- YCuOTe (P4/nmm), (101) surface, ending in Te over CuO, from the bulk band edges: r²SCAN E_vac − E_VBM 4.81 eV
- Sc6Ru5Ga (Immm): r²SCAN shear modulus 64.9 GPa, Young's modulus E 169 GPa, Poisson's ratio σ 0.30, ρ_calc 7.04 g/cc, inverse volume compressibility 140 GPa, universal elastic anisotropy (AU) 0.06
- huntite-type praseodymium aluminum borate: r²SCAN ρ_calc 4.10 g/cc, energy relative to competing phases -7 meV/atom
- orthorhombic Ag2O2Pd (Immm, No. 71): r²SCAN bulk modulus B0 106 GPa
- CuPt-ordered AsGa2P, V_{As} defect, optimal growth conditions for forming the defect: r2SCAN with HSE06 band edges (remark: further charges may be stable) E_form (EF at midgap) 2.51 eV
- hexagonal Fe2(SeO3)3 (ferric selenite) (P6_3/m, No. 176), 600 K: r2SCAN+U median velocity of phonons carrying heat along the best-conducting direction 2.3 km/s, κ-weighted median phonon lifetime for transport along the most conductive direction 4.6 ps
- Li2Ca (Fd-3m), (110) surface, ending in half a plane of Li over LiCa: r²SCAN scalar surface stress ½ Tr f (positive if tensile) 0.2 N/m
- tetragonal CrGaIr2 (P4/mmm, No. 123): r²SCAN imaginary dielectric function ε2 (interband only) at 0.5 eV 42, imaginary dielectric function ε2 (interband only) at 0.75 eV 47, imaginary dielectric function ε2 (interband only) at 1 eV 38, imaginary dielectric function ε2 (interband only) at 1.25 eV 43, imaginary dielectric function ε2 (interband only) at 1.5 eV 40, imaginary dielectric function ε2 (interband only) at 2 eV 23
- VO2 (C2): HSE (remark: the magnetic order is undecided) maximum local magnetic moment 0.76 μB, magnetization 0.34 T, FM stabilisation energy against the most favourable competing order 1 meV per magnetic atom
- trigonal BiCsHIn (P3m1, No. 156): PET-MAD-S 1.6 (machine-learned potential) min. optical phonon freq. at Γ (imag. as negative) 53.76 cm^-1
- Cs4As3 (Cmcm): r2SCAN+rVV10 electron effective mass 3.90 mₑ
- YSi2(001) (I4_1/amd)/LaNi2(100) (Fd-3m) interface: r2SCAN+rVV10 interfacial work of separation 3.19 J m⁻², shortest distance across the interface 2.16 angstrom, contact potential across the interface 1.15 eV
- monoclinic Cl2Cr3F6K2 (P2_1/c, No. 14): r2SCAN+U and HSE06 frequency of the strongest IR mode 490 cm^-1, intensity of the strongest IR band 579 km/mol, infrared intensity sum 2643 km/mol, wavenumber of the highest-lying longitudinal polar phonon 568 cm^-1
- cubic HfPtRuZn (F-43m, No. 216): r²SCAN hafnium 5d density of states at the Fermi energy per eV per hafnium atom 0.099, ruthenium 4d density of states at the Fermi energy per eV per ruthenium atom 0.12, platinum 5d density of states at the Fermi energy per eV per platinum atom 0.049, zinc 3d density of states at the Fermi energy per eV per zinc atom 0.002
- BaWN3 (P1): r2SCAN + spin-orbit coupling spin splitting of the valence band 8 meV, k-linear spin-splitting coefficient of the valence band 0.15 eV Å, conduction-electron spin splitting 110 meV, conduction-band spin-splitting constant α 0.53 eV Å
- cubic Bi3SbTl4 (P-43m, No. 215): HSE12s min. optical phonon freq. at Γ (imag. as negative) 11.74 cm^-1